First-principles data

PBE gives Ga2AlP3 [P3m1] a unit cell volume (6 atoms) of 125.2 Å³ and a volume per atom of 20.87 Å³.
r2SCAN gives BiNbO5 [P-1] a conventional cell volume (Z = 2) of 178.6 Å³.
r2SCAN gives monoclinic HgP [C2/m, no. 12] a unit cell volume (8 atoms) of 199.0 Å³.
PBE+D3(BJ) gives orthorhombic TaMo$_3$S$_8$ [Pmm2, no. 25] a volume of the unit cell of 210.8 Å³ and a number of atoms in the cell of 12.
TM predicts that Ag3CuAl4 [P4/mmm] has a unit cell volume of 123.2 Å³ and a number of formula units Z of 1.
r2SCAN predicts that tetragonal RbCo$_4$O$_8$ [I4/m, no. 87] has a volume of the conventional unit cell (Z = 2) of 257.1 Å³.
PBE predicts that Rb2Ba4O [F-43m] has a unit cell volume (28 atoms) of 1919 Å³ and a volume per atom of 68.54 Å³.
HSE06 predicts that La3GaO6 [Cmc21] has a unit-cell volume of 629.2 Å³ and a number of formula units Z of 4.
PET-MAD-S 1.6 (machine-learned potential) gives trigonal AlCu$_2$InO$_4$ [P-3m1, no. 164] a unit-cell volume (8 atoms) of 93.98 Å³.
PBEsol gives ScGaAlN3 [P3m1] a cell volume V (6 atoms) of 57.92 Å³.
r2SCAN predicts that cubic CaCo$_3$V$_4$O$_{12}$ [Im-3, no. 204] has a cell volume V of 392.2 Å³, a number of atoms in the cell of 40 and a volume per atom of 9.806 Å³.
r2SCAN gives LaRhPt2 [R-3m] a unit-cell volume (hexagonal axes) of 679.0 Å³ and a number of atoms in the cell of 36.
r2SCAN gives orthorhombic InCoAu$_2$Sn$_2$ [Immm, no. 71] (remark: doubtful: it relaxed to a cell whose proportions differ from the given one's by over 8%) a unit cell volume of 241.6 Å³, a number of atoms in the cell of 12 and a volume per atom of 20.13 Å³.
PBEsol gives rhombohedral ScYAl$_2$N$_4$ [R3m, no. 160] a unit-cell volume (hexagonal axes) of 251.8 Å³ and a number of atoms in the cell of 24.
r2SCAN gives monoclinic Ce$_4$TiO$_4$Te$_4$ [C2/m, no. 12] a conventional cell volume (Z = 2) of 611.8 Å³ and a volume per atom of 23.53 Å³.
PBEsol gives tetragonal PbSn$_4$S$_5$ [I4/mmm, no. 139] a cell volume (Z = 2) of 480.9 Å³.
Stillinger-Weber (force field) gives trigonal Zn$_8$S$_7$Se [P3m1, no. 156] a volume of the unit cell (16 atoms) of 322.9 Å³.
PBEsol gives orthorhombic PtPd$_3$ [Cmmm, no. 65] a unit cell volume of 117.1 Å³ and a number of formula units Z of 2.
r2SCAN gives monoclinic CaLaFeSnO$_6$ [Pc, no. 7] a unit-cell volume of 248.2 Å³, a number of atoms in the cell of 20 and a volume per atom of 12.41 Å³.
PBEsol predicts that NiCo3 [Pm-3m] has a volume of the conventional unit cell of 41.53 Å³ and a number of atoms in the cell of 4.
r2SCAN gives TiTaRh2 [P4/mmm] a unit cell volume (4 atoms) of 60.56 Å³ and a volume per atom of 15.14 Å³.
r2SCAN predicts that tetragonal CsLiCl$_2$ [P4/nmm, no. 129] has a unit-cell volume of 228.2 Å³ and a number of atoms in the cell of 8.
r2SCAN predicts that tetragonal LaIr$_2$B$_2$N [I4/mmm, no. 139] has a unit cell volume (Z = 2) of 153.5 Å³.
PBEsol gives GaAl5As6 [P3m1] a unit cell volume (Z = 1) of 273.8 Å³.
optB88-vdW gives cubic Ni$_3$Zn [Pm-3m, no. 221] a cell volume V of 45.64 Å³ and a number of atoms in the cell of 4.
r2SCAN+rVV10 predicts that orthorhombic ScCoP [Pnma, no. 62] has a unit-cell volume (12 atoms) of 160.8 Å³.
r2SCAN+D3(BJ) predicts that marshite (CuI) has a cell volume V (Z = 4) of 213.5 Å³.
rVV10 predicts that triclinic C$_{18}$H$_4$Br$_4$N$_4$S$_4$ [P-1, no. 2] has a cell volume V of 484.1 Å³ and a number of atoms in the cell of 34.
EAM (force field) gives trigonal AgAu$_3$ [P-3m1, no. 164] a volume of the conventional unit cell (4 atoms) of 67.74 Å³ and a volume per atom of 16.94 Å³.
r2SCAN+U predicts that PbMnO3 [Pnma] has a unit-cell volume (20 atoms) of 231.8 Å³.
r2SCAN+rVV10 predicts that rhombohedral ScSb$_3$Se$_6$ [R-3m, no. 166] has a cell volume V (hexagonal axes) of 1595 Å³ and a number of atoms in the cell of 60.
r2SCAN+U predicts that MoFeO₄ [P2₁/c, no. 14] has a conventional cell volume (24 atoms) of 324.5 Å³.